Simulation summary

* AgAlBr4 (I-4): r²SCAN+rVV10 M_tot per f.u. 0.00 μ_B
* Fe₄NiAl₃ (#65): LDA (remark: another spin order may be lower) magnetic moment 0.51 μB per formula unit
* beta-CdUO₄: PBE magnetic moment 0.00 μB per formula unit
* V8N (P42/mnm): r2SCAN magnetic moment per formula unit 0.00 μB
* HfCr₂B₂ (#139): r2SCAN M_tot per f.u. 0.00 μ_B
* HgAl₂O₄ (#227): r2SCAN magnetic moment per formula unit 0.00 μB
* kutnahorite (CaMn(CO₃)₂): r²SCAN+rVV10 net magnetic moment 0.00 μB/formula unit
* Pb2CoZnS4 (P4/mmm): r2SCAN (remark: another spin order may be lower) total spin moment 2.00 μB per formula unit
* Sc₅Sb₂Te (#62): r²SCAN+rVV10 total magnetic moment 0.00 μB/formula unit
* BaLaON (#14): PBE total spin moment per formula unit 0.00 μB
* LaEu₃V₄O₁₆ (#21): r2SCAN magnetic moment 18.0 μB/formula unit
* Ga₂CrVO₆ (#146): PBE net moment per formula unit 5.0 μB